According to DFT (r2SCAN), KZrO2 [#166] has a formation energy of -2.62 eV/atom.
At the DFT (r2SCAN) level, PdIrO4 [P2/m] shows a formation energy of -0.72 eV/atom.
According to DFT (r2SCAN), Rb4MgCdO4 [#23] has a formation energy of -1.53 eV/atom.
According to DFT (r2SCAN), Ni31Ge6Si6 [#143] has a formation energy of -0.35 eV/atom.
At the DFT (r2SCAN) level, Zn3S2Cl2 [Pm] shows a formation energy of -1.10 eV/atom.
According to DFT (LDA), RhVO4 [Pnma] has a formation energy of -1.95 eV/atom.
According to r²SCAN+U+rVV10, Cs2Mn3Cl8 [#12] has a formation energy of -1.84 eV/atom.
According to hybrid DFT (HSE06), RaCa2F6 [#71] has a formation energy of -3.95 eV/atom.
According to r²SCAN+rVV10, CsAgTeBr [#129] has a formation energy of -0.99 eV/atom.
According to r²SCAN+U, LiVO2 [#141] has a formation energy of -2.48 eV/atom.
At the DFT (r2SCAN) level, LuNi3Si2 [#191] shows a formation energy of -0.73 eV/atom.
At the DFT (r2SCAN) level, V2OsSi2 [P4/mbm] shows a formation energy of -0.43 eV/atom.
According to r²SCAN+rVV10, K2Cu2Te5 [#63] has a formation energy of -0.51 eV/atom.
According to DFT (r2SCAN), PtNiAl3 [#156] has a formation energy of -0.85 eV/atom.
According to DFT-PBE, Co2MnO5 [C2/c] has a formation energy of -1.23 eV/atom.
According to PET-OMat-S (machine-learned potential), GaYN2 [#115] has a formation energy of -0.85 eV/atom.